Ir4Ga3Al (P4/mmm, #123) | r²SCAN | compression modulus 248 GPa
Cu3(P2O7)2 (P-1, #2) | r²SCAN | mean atoms-in-molecules (AIM) charge on Cu 1.51 e | mean atoms-in-molecules (AIM) charge on P 3.87 e | mean atoms-in-molecules (AIM) charge on O -1.43 e
Na2HfZr3N6 (Cm) | MACE-MPA-0 (machine-learned potential) | ΔHf -1.39 eV/atom
Hg7Cu (Fmmm) | HSE | ΔHf 0.09 eV/atom
RbBi3O4Br2 (Amm2, #38) | r²SCAN | CBM effective mass 0.54 m₀
La2Rh4NiAs3 (P-4m2, #115) | GGA-PBEsol (remark: doubtful) | DOS spin polarization near EF -15.70 % | maximum spin magnetic moment on a single atom 0.343 μ_B
monoclinic PbTi3O7(101)/rhombohedral NaYS2(0001) heterojunction, fit 2 | r2SCAN+rVV10 with HSE06 band edges | VBO (film − the substrate) -1.18 eV | CBO (film − the substrate) -1.07 eV
Mg4PuN5 (I4/m) | r2SCAN shifted to the HSE06 gap | calculated onset–gap separation (E_onset − E_gap) 0.19 eV | direct-transition absorption onset at α = 10 × 10⁴ cm⁻¹ 2.63 eV | coefficient of direct absorption for 589 nm light 0.00 per μm | maximum theoretical PV efficiency for a 0.5-micrometer-thick absorber (direct absorption only) 12.8 %